First-principles data

When WMo₃Te₂Se₆ (No. 187) is calculated with r2SCAN+rVV10, the cell volume V is 261.7 Å³, the number of formula units Z is 1 and the volume per atom is 21.81 Å³.
When AgAu₄Zn₄Ga (No. 83) is calculated with r2SCAN+rVV10, the unit-cell volume (Z = 1) is 156.1 Å³.
When GaB2N2P (P3m1) is calculated with r2SCAN meta-GGA, the cell volume V (6 atoms) is 58.65 Å³.
When Cd2Pb3Se2Te3 (Cm) is calculated with DFT (PBE), the conventional cell volume (20 atoms) is 777.6 Å³ and the volume per atom is 38.88 Å³.